Computed values

SnPb2CaS4 (space group P2/m) by r2SCAN+rVV10 => formation energy relative to the convex hull 37 meV atom⁻¹, energy of cohesion 4.07 eV/atom, mass density 5.83 g/cm^3, energy of formation including the spin-orbit interaction -0.988 eV/atom
Cs7Ni4F15 (space group P21/c) by r2SCAN+U => formation energy relative to the convex hull 0.0 meV atom⁻¹, mass density 4.91 g/cm^3
Rb3As2Br6Cl3 (space group P-3m1) by r2SCAN+rVV10 => formation energy relative to the convex hull 2 meV atom⁻¹, energy of cohesion 2.84 eV/atom, mass density 3.86 g/cm^3
Au2Sr6N3Cl (space group P-3m1) by r2SCAN => formation energy relative to the convex hull 5 meV atom⁻¹, energy of cohesion 3.83 eV/atom, mass density 5.79 g/cm^3, energy of formation including the spin-orbit interaction -1.037 eV/atom
BaSeS2 (space group P-42_1m) by r2SCAN+rVV10 => formation energy relative to the convex hull 0.0 meV atom⁻¹, energy of cohesion 4.08 eV/atom, mass density 4.58 g/cm^3
K2CaMg5Si8O22(OH)2 (space group C2) by r2SCAN => formation energy relative to the convex hull 0.0 meV atom⁻¹, energy of cohesion 5.83 eV/atom, mass density 3.01 g/cm^3
NpTl3Cs2O6 (space group C2/m) by r2SCAN => formation energy relative to the convex hull 65 meV atom⁻¹, energy of cohesion 4.22 eV/atom, mass density 7.49 g/cm^3, energy of formation including the spin-orbit interaction -1.801 eV/atom
UCuBa2O6 (space group I4/m) by r2SCAN => formation energy relative to the convex hull 21 meV atom⁻¹, energy of cohesion 5.88 eV/atom, mass density 7.51 g/cm^3, energy of formation including the spin-orbit interaction -2.860 eV/atom
YbLaS3 (space group Pnma) by r2SCAN => formation energy relative to the convex hull 67 meV atom⁻¹, energy of cohesion 5.24 eV/atom, mass density 5.51 g/cm^3, energy of formation including the spin-orbit interaction -2.300 eV/atom [expt.: YbLaS3 (β, NdYbS3 type): density = 5.79 g/cm³ (single crystal, X-ray)]
KPI4 (space group C2) by r2SCAN+rVV10 => formation energy relative to the convex hull 64 meV atom⁻¹, energy of cohesion 2.26 eV/atom, mass density 3.94 g/cm^3, energy of formation including the spin-orbit interaction -0.535 eV/atom
TlAgTe3 (space group C2/c) by r2SCAN+rVV10 => formation energy relative to the convex hull 52 meV atom⁻¹, energy of cohesion 2.70 eV/atom, mass density 7.23 g/cm^3, energy of formation including the spin-orbit interaction -0.068 eV/atom
La6Si2N (space group P21/c) by r2SCAN => formation energy relative to the convex hull 11 meV atom⁻¹, energy of cohesion 4.93 eV/atom, mass density 5.67 g/cm^3
Hf2ON2 (space group P1) by r2SCAN => formation energy relative to the convex hull 0.0 meV atom⁻¹, energy of cohesion 7.50 eV/atom, mass density 10.49 g/cm^3, energy of formation including the spin-orbit interaction -2.465 eV/atom
K3Hg2CdF9 (space group P-3m1) by r2SCAN => formation energy relative to the convex hull 47 meV atom⁻¹, energy of cohesion 3.14 eV/atom, mass density 4.95 g/cm^3, energy of formation including the spin-orbit interaction -2.298 eV/atom
CrKRbO3 (space group P-1) by r2SCAN+U => formation energy relative to the convex hull 19 meV atom⁻¹, mass density 3.84 g/cm^3
Rb2Li14Pd3O14 (space group Immm) by r2SCAN => formation energy relative to the convex hull 7 meV atom⁻¹, energy of cohesion 3.91 eV/atom, mass density 4.09 g/cm^3
C14H10ClNO2 (space group Cc) by r2SCAN+rVV10 => formation energy relative to the convex hull 254 meV atom⁻¹, energy of cohesion 5.26 eV/atom, mass density 1.47 g/cm^3
SrBi2O7B2 (space group P6_3/m) by r2SCAN+rVV10 => formation energy relative to the convex hull 0.0 meV atom⁻¹, energy of cohesion 5.60 eV/atom, mass density 6.92 g/cm^3, energy of formation including the spin-orbit interaction -2.224 eV/atom
NiCu2AsO6 (space group C2/c) by r2SCAN+U => formation energy relative to the convex hull 92 meV atom⁻¹, mass density 5.97 g/cm^3
NpSrRa2O6 (space group P2_1/c) by r2SCAN+U => formation energy relative to the convex hull 0.0 meV atom⁻¹, mass density 8.13 g/cm^3
AuKF4 (space group I4/mcm) by r2SCAN => formation energy relative to the convex hull 0.0 meV atom⁻¹, energy of cohesion 3.26 eV/atom, mass density 5.08 g/cm^3, energy of formation including the spin-orbit interaction -1.985 eV/atom [expt.: density = 5.07 g/cm³ (KBrF4 type, powder, X-ray density)]
SrMgAsBr (space group R-3m) by r2SCAN+rVV10 => formation energy relative to the convex hull 28 meV atom⁻¹, energy of cohesion 3.68 eV/atom, mass density 3.84 g/cm^3
Sr2GaRhO5 (space group Cmc21) by r2SCAN => formation energy relative to the convex hull 46 meV atom⁻¹, energy of cohesion 5.11 eV/atom, mass density 6.17 g/cm^3
C13H12N2O (space group P-1) by r2SCAN+rVV10 => formation energy relative to the convex hull 161 meV atom⁻¹, energy of cohesion 5.13 eV/atom, mass density 1.43 g/cm^3
PbHgRb2 (space group Cmcm) by r2SCAN => formation energy relative to the convex hull 6 meV atom⁻¹, energy of cohesion 1.50 eV/atom, mass density 5.59 g/cm^3, energy of formation including the spin-orbit interaction -0.336 eV/atom
NaCaHgF6 (space group P42nm) by r2SCAN => formation energy relative to the convex hull 98 meV atom⁻¹, energy of cohesion 3.58 eV/atom, mass density 4.55 g/cm^3, energy of formation including the spin-orbit interaction -2.593 eV/atom
Cs4HI2Br (space group P2/m) by r2SCAN+rVV10 => formation energy relative to the convex hull 61 meV atom⁻¹, energy of cohesion 2.66 eV/atom, mass density 3.73 g/cm^3, energy of formation including the spin-orbit interaction -1.423 eV/atom
AgCuRb2H4 (space group Fddd) by r2SCAN => formation energy relative to the convex hull 20 meV atom⁻¹, energy of cohesion 2.34 eV/atom, mass density 3.78 g/cm^3
Nb6EuK2Cl18 (space group R-3) by r2SCAN => formation energy relative to the convex hull 0.0 meV atom⁻¹, energy of cohesion 4.25 eV/atom, mass density 3.58 g/cm^3
Sr2PaNpO6 (space group P21/c) by r2SCAN+U => formation energy relative to the convex hull 2 meV atom⁻¹, mass density 7.52 g/cm^3
CeAg2HgCl8 (space group P2/m) by r2SCAN+rVV10 => formation energy relative to the convex hull 26 meV atom⁻¹, energy of cohesion 3.20 eV/atom, mass density 4.47 g/cm^3, energy of formation including the spin-orbit interaction -1.371 eV/atom
Fr2NH5 (space group Cm) by r2SCAN => formation energy relative to the convex hull 15 meV atom⁻¹, mass density 4.39 g/cm^3, energy of formation including the spin-orbit interaction -0.250 eV/atom